Computed values

r2SCAN+rVV10 predicts that amorphous Al38Hf36La26 oxide (remark: a learned potential made the glass) has an amorphous limit of thermal conductivity (Cahill–Pohl) at 300 K of 0.92 W/mK, a Cahill–Pohl κ_min in the high-temperature limit of 1.0 W/mK, a longitudinal sound velocity v_l of 5.05 km s⁻¹ and a S-wave velocity of 2.63 km s⁻¹.

r2SCAN+rVV10 predicts that a-As₃₅Sb₁₂Te₅₃ (remark: a learned potential made the glass; its conductivities tend to be high) has an amorphous limit of thermal conductivity (Cahill–Pohl) at 300 K of 0.25 W/mK, a Cahill–Pohl κ_min in the high-temperature limit of 0.25 W/mK, a longitudinal sound velocity v_l of 2.23 km s⁻¹ and a S-wave velocity of 1.21 km s⁻¹.